Calculated properties

We ran DFT-r2SCAN on Rb2CaSnO4 [I-4] and found that its energy above hull is 66 meV/atom, its cohesive energy is 4.33 eV/atom, its density is 4.01 g/cm³ and its formation energy with spin-orbit coupling is -2.053 eV/atom.
We ran r2SCAN+rVV10 on KFeSeS [C2] and found that its energy above hull is 3 meV/atom, its cohesive energy is 3.87 eV/atom and its density is 3.33 g/cm³.
We ran r2SCAN+rVV10 on BaYAgSe3 [P21/m] and found that its energy above hull is 8 meV/atom, its cohesive energy is 4.78 eV/atom and its density is 5.73 g/cm³.
When Mg6ZnVO8 [P4/mmm] is calculated with r2SCAN+U, the energy above hull is 54 meV/atom and the density is 4.27 g/cm³.
We ran DFT-r2SCAN on Y6OsO12 [R-3] and found that its energy above hull is 0.0 meV/atom, its cohesive energy is 6.85 eV/atom, its density is 5.94 g/cm³ and its formation energy with spin-orbit coupling is -3.335 eV/atom.
When Cs2ReCl5F [I4mm] is calculated with r2SCAN+rVV10, the energy above hull is 19 meV/atom, the cohesive energy is 3.77 eV/atom, the density is 4.21 g/cm³ and the formation energy with spin-orbit coupling is -1.878 eV/atom.
When C8H8N2Na2O14U [P-1] is calculated with r2SCAN+U, the energy above hull is 121 meV/atom and the density is 2.91 g/cm³.
When RbVP2O7 [P21/c] is calculated with r2SCAN+U, the energy above hull is 0.0 meV/atom and the density is 3.42 g/cm³.
When Na2Ni2PaS4 [C2/m] is calculated with DFT-r2SCAN, the energy above hull is 53 meV/atom, the cohesive energy is 4.55 eV/atom, the density is 5.08 g/cm³ and the formation energy with spin-orbit coupling is -1.257 eV/atom.
When HgCdIn2I4 [C2/m] is calculated with r2SCAN+rVV10, the energy above hull is 23 meV/atom, the cohesive energy is 2.15 eV/atom, the density is 6.30 g/cm³ and the formation energy with spin-orbit coupling is -0.483 eV/atom.
We ran r2SCAN+rVV10 on Na2SrThSe4 [P2/m] and found that its energy above hull is 24 meV/atom, its cohesive energy is 4.56 eV/atom, its density is 5.09 g/cm³ and its formation energy with spin-orbit coupling is -1.892 eV/atom.
We ran DFT-r2SCAN on Mg2InUS6 [R3] and found that its energy above hull is 66 meV/atom, its cohesive energy is 4.26 eV/atom, its density is 4.48 g/cm³ and its formation energy with spin-orbit coupling is -1.371 eV/atom.
When Mn3Cr2Sb(PO4)6 [P1] is calculated with r2SCAN+U, the energy above hull is 113 meV/atom, the density is 3.65 g/cm³ and the formation energy with spin-orbit coupling is -2.249 eV/atom.
We ran r2SCAN+U+rVV10 on FeH2C8O8F12 [P-1] and found that its energy above hull is 166 meV/atom and its density is 2.31 g/cm³.
When K2Ru(OH)6 [P-1] is calculated with DFT-r2SCAN, the energy above hull is 5 meV/atom, the cohesive energy is 3.88 eV/atom and the density is 3.12 g/cm³.
When RbAg3TeSe [C2/m] is calculated with r2SCAN+rVV10, the energy above hull is 32 meV/atom, the cohesive energy is 3.05 eV/atom, the density is 6.45 g/cm³ and the formation energy with spin-orbit coupling is -0.458 eV/atom.
We ran r2SCAN+rVV10 on RbIn2NpCl6 [R3] and found that its energy above hull is 87 meV/atom, its cohesive energy is 3.70 eV/atom, its density is 3.92 g/cm³ and its formation energy with spin-orbit coupling is -1.785 eV/atom.
We ran r2SCAN+rVV10 on C10H9BrO2 [P-1] and found that its energy above hull is 214 meV/atom, its cohesive energy is 4.97 eV/atom and its density is 1.83 g/cm³.
We ran r2SCAN+rVV10 on Cs2K12Se7 [P-6] and found that its energy above hull is 15 meV/atom, its cohesive energy is 2.79 eV/atom and its density is 2.89 g/cm³.
We ran r2SCAN+rVV10 on C13H19ClGeN2 [P-1] and found that its energy above hull is 141 meV/atom, its cohesive energy is 4.56 eV/atom and its density is 1.58 g/cm³.
We ran r2SCAN+rVV10 on Ba5Te4S [Immm] and found that its energy above hull is 30 meV/atom, its cohesive energy is 4.57 eV/atom, its density is 4.98 g/cm³ and its formation energy with spin-orbit coupling is -2.146 eV/atom.
We ran DFT-r2SCAN on HfTa(AsO4)3 [R3c] and found that its energy above hull is 0.0 meV/atom, its cohesive energy is 5.49 eV/atom, its density is 4.60 g/cm³ and its formation energy with spin-orbit coupling is -2.136 eV/atom.
We ran DFT-r2SCAN on KSrBiHfO6 [F-43m] and found that its energy above hull is 22 meV/atom, its cohesive energy is 5.28 eV/atom, its density is 7.17 g/cm³ and its formation energy with spin-orbit coupling is -2.399 eV/atom.
We ran r2SCAN+U+rVV10 on Mg2NiBr6 [C2/m] and found that its energy above hull is 7 meV/atom and its density is 4.23 g/cm³.